Task: estimate the DFT-PBEsol result for Ca2F6Mg2O (Pmmn, No. 59).
Answer: unit cell volume (Z = 2) 271.4 Å³

Q: What does hybrid DFT (HSE06) give for As3Ga3InN (Pm, No. 6)?
A: The unit cell volume (Z = 1) is 165.4 Å³.

Q: What does DFT (r2SCAN) give for Ga10Hf11 (I4/mmm, No. 139)?
A: The unit cell volume is 1555 Å³, the number of formula units Z is 4 and the volume per atom is 18.51 Å³.

Q: What does SevenNet-0 (machine-learned potential) give for Pb2TiSnO6 (P4/mmm)?
A: The unit cell volume (10 atoms) is 133.1 Å³ and the volume per atom is 13.31 Å³.

Q: What does rVV10 give for GeO4Sc2 (R-3m, No. 166)?
A: The unit cell volume (hexagonal axes) is 309.2 Å³ and the number of atoms in the cell is 21.

Q: What does DFT (r2SCAN) give for CrMnBeAl (F-43m)?
A: The unit cell volume is 191.7 Å³ and the number of atoms in the cell is 16.

Q: What does r²SCAN+rVV10 give for AlNiSb (Pmmn, No. 59)?
A: The unit cell volume (Z = 26) is 1504 Å³.

Task: estimate the MACE-MPA-0 (machine-learned potential) result for Cu3BiTe4 (P-43m).
Answer: unit cell volume 236.1 Å³ and number of formula units Z 1

Task: estimate the DFT (r2SCAN) result for Ag8F48Mn7Po (P1, No. 1).
Answer: unit cell volume (Z = 1) 838.4 Å³

Task: estimate the r²SCAN+rVV10 result for Br2ClCsPb (P4/mmm, No. 123).
Answer: unit cell volume 194.9 Å³ and number of atoms in the cell 5

Q: What does r²SCAN+rVV10 give for In4Sn (P21/m)?
A: The unit cell volume (Z = 2) is 266.5 Å³.

Task: estimate the DFT-PBEsol result for NbRu5CoAl5 (I-4m2).
Answer: unit cell volume 319.3 Å³ and number of formula units Z 2

Task: estimate the DFT (r2SCAN) result for Au2FeLa6 (P21/c, No. 14).
Answer: unit cell volume (Z = 2) 562.0 Å³

Q: What does r²SCAN+U give for Bi2FeGaO6 (P1, No. 1)?
A: The unit cell volume (10 atoms) is 133.6 Å³.

Q: What does DFT (r2SCAN) give for Na4NbO4 (I4/mmm)?
A: The unit cell volume is 204.3 Å³, the number of formula units Z is 2 and the volume per atom is 11.35 Å³.

Task: estimate the DFT (r2SCAN) result for Na2GeTeO6 (P-31c).
Answer: unit cell volume 239.2 Å³ and number of atoms in the cell 20

Q: What does DFT-PBE give for AsB2Sb (R3m, No. 160)?
A: The unit cell volume (hexagonal axes, 12 atoms) is 198.6 Å³ and the volume per atom is 16.55 Å³.

Q: What does DFT (LDA) give for GeMg2Si (Amm2, No. 38)?
A: The unit cell volume is 148.0 Å³ and the number of formula units Z is 2.

Q: What does DFT (r2SCAN) give for ScSn3 (P63/mmc, No. 194)?
A: The unit cell volume is 196.9 Å³ and the number of atoms in the cell is 8.

Task: estimate the DFT (LDA) result for Al2AsIn2N2P (Pmm2, No. 25).
Answer: unit cell volume 138.3 Å³, number of formula units Z 1 and volume per atom 17.29 Å³

Q: What does DFT (r2SCAN) give for MoIr3Al2 (P4/mmm)?
A: The unit cell volume (Z = 1) is 83.08 Å³ and the volume per atom is 13.85 Å³.

Task: estimate the PET-OMAD-S (machine-learned potential) result for GeIn2Li (F-43m, No. 216).
Answer: unit cell volume 342.3 Å³ and number of atoms in the cell 16

Q: What does DFT (r2SCAN) give for Fe3Co7 (C2/m)?
A: The unit cell volume (Z = 2) is 224.6 Å³.

Task: estimate the DFT-PBEsol result for As2Ru2Sr (I4/mmm, No. 139).
Answer: unit cell volume (10 atoms) 190.4 Å³

Task: estimate the DFT (r2SCAN) result for BC2Os2Sc (P63/mmc, No. 194).
Answer: unit cell volume 128.3 Å³, number of formula units Z 2 and volume per atom 10.69 Å³

Q: What does MACE-MPA-0 (machine-learned potential) give for InGa2P3 (I-4m2)?
A: The unit cell volume (12 atoms) is 273.4 Å³.

Task: estimate the rVV10 result for InSbSe2Te (Cm, No. 8).
Answer: unit cell volume 294.5 Å³ and number of atoms in the cell 10

Task: estimate the DFT (r2SCAN) result for AgAlO8Se2 (C2/m, No. 12).
Answer: unit cell volume (24 atoms) 311.3 Å³ and volume per atom 12.97 Å³

Q: What does hybrid DFT (HSE06) give for C2GaMgV4 (P-6m2, No. 187)?
A: The unit cell volume (8 atoms) is 98.13 Å³.

Task: estimate the vdW-DF-cx result for ilmenite NiO3Ti.
Answer: unit cell volume (hexagonal axes, Z = 6) 296.4 Å³ and volume per atom 9.880 Å³

Q: What does DFT (r2SCAN) give for GeMnO (Pmn21, No. 31)?
A: The unit cell volume is 83.04 Å³ and the number of formula units Z is 2.

Task: estimate the PET-OMat-S (machine-learned potential) result for Ba6MgLi (I4/mmm).
Answer: unit cell volume 853.5 Å³ and number of atoms in the cell 16